1. Sb₂OSe₂ [C2/m]: HSE06+D3 volume 22.1 Å^3/atom